PdZrSb(001) [#62], 7.9 Å slab; DFT (r2SCAN); density of states within about 0.2 eV of the Fermi level: 0.692 states/eV per atom
In₃PtIr₂Mg₃(101̄0) [#189], 6.6 Å slab; r²SCAN+SOC (remark: doubtful); density of states within about 0.2 eV of the Fermi level: 0.532 states/eV per atom
La₂CdN₂ [#139]; WC; density of states within about 0.2 eV of the Fermi level: 0.306 states/eV per atom
Al₃Cr [#139], uniaxial strain ∥ [001]: -2%; DFT (LDA) (remark: not the ground state); density of states within about 0.2 eV of the Fermi level: 0.626 states/eV per atom; spin polarisation near the Fermi level: 29.74 %; largest spin moment on one atom: 1.700 μB; magnetocrystalline anisotropy (positive for an easy axis): 0.012 meV/atom; magnetocrystalline anisotropy per volume (positive for an easy axis): 0.141 MJ/m³; orbital moment of the most magnetic element: 0.003 μB
PbGe [#25], lattice fixed to that of SnGe; hybrid DFT (HSE06); density of states within about 0.2 eV of the Fermi level: 0.141 states/eV per atom
AlGaZn₂La [#44], +0.5% (001) biaxial strain; rev-vdW-DF2; density of states within about 0.2 eV of the Fermi level: 0.304 states/eV per atom
Ga2At3 [I41/amd], +0.75% biaxial strain in the (110) plane; DFT (r2SCAN) (remark: doubtful); density of states within about 0.2 eV of the Fermi level: 0.135 states/eV per atom
Bi₂FeY₆ [#189], lattice fixed to that of Y₆FeSb₂; DFT (LDA); density of states within about 0.2 eV of the Fermi level: 1.057 states/eV per atom; largest spin moment on one atom: 0.000 μB
NbHf [#227]; AM05; density of states within about 0.2 eV of the Fermi level: 1.609 states/eV per atom; mean Fermi velocity: 4.304 10⁵ m/s
NiMo₂ [#140], +1.6% (001) biaxial strain; DFT (r2SCAN); density of states within about 0.2 eV of the Fermi level: 1.012 states/eV per atom; energy relative to the unstrained cell: 9.252 meV/atom; mean in-plane stress, positive in tension: 6.656 GPa
Y₅CS₅(100) [#12], 11.5 Å slab; r²SCAN+rVV10; density of states within about 0.2 eV of the Fermi level: 0.212 states/eV per atom
Ta8Sn [I4/mmm], (100) surface, 14.7 Å film; DFT (r2SCAN); density of states within about 0.2 eV of the Fermi level: 0.975 states/eV per atom
PdRhBa₂ [#160]; DFT (PBEsol); density of states within about 0.2 eV of the Fermi level: 0.682 states/eV per atom; mean Fermi velocity: 2.627 10⁵ m/s
Zr8In [I4/mmm], on the lattice of Ti8In; DFT (PBEsol); density of states within about 0.2 eV of the Fermi level: 0.829 states/eV per atom
Zn5Si [P-62m], on the lattice of Cu5Si; DFT (PBEsol) (remark: doubtful); density of states within about 0.2 eV of the Fermi level: 0.317 states/eV per atom
VRu2 [Immm], +1.6% biaxial strain in the (100) plane; MS2; density of states within about 0.2 eV of the Fermi level: 1.283 states/eV per atom; mean Fermi velocity: 3.310 10⁵ m/s
Al₂Zn₄Ag [#12], lattice fixed to that of MgZn₄Al₂; DFT (PBEsol) (remark: doubtful); density of states within about 0.2 eV of the Fermi level: 0.344 states/eV per atom
ZrNiGeAs [#129], P = 8 GPa; vdW-DF-C09; density of states within about 0.2 eV of the Fermi level: 0.696 states/eV per atom; spin polarisation near the Fermi level: -22.37 %; largest spin moment on one atom: 0.161 μB
InCaSr₂O [#123]; WC (remark: doubtful); density of states within about 0.2 eV of the Fermi level: 0.501 states/eV per atom
CuRuCaSi₂ [#119], -0.5% (001) biaxial strain; DFT (PBEsol); density of states within about 0.2 eV of the Fermi level: 0.548 states/eV per atom; energy relative to the unstrained cell: 0.415 meV/atom; mean in-plane stress, positive in tension: -0.749 GPa
Al₃CuRu₂(101) [#123], 11.4 Å slab; DFT (r2SCAN); density of states within about 0.2 eV of the Fermi level: 0.399 states/eV per atom
Zn₂Si [#164], lattice fixed to that of Zn₂Ga; DFT (PBEsol); density of states within about 0.2 eV of the Fermi level: 0.321 states/eV per atom; mean Fermi velocity: 11.81 10⁵ m/s; Drude plasma energy (mean over directions): 10.55 eV; Drude plasma energy (in the basal plane): 11.05 eV; Drude plasma energy (along c): 9.458 eV; resistivity times mean free path, ρλ (mean over directions): 6.476 10⁻¹⁶ Ω m²
Ag₂AuPd [#164]; DFT (r2SCAN); density of states within about 0.2 eV of the Fermi level: 0.284 states/eV per atom; mean Fermi velocity: 8.170 10⁵ m/s
K₃Sb₂(110) [#15], 19.3 Å slab; vdW-DF-cx; density of states within about 0.2 eV of the Fermi level: 0.503 states/eV per atom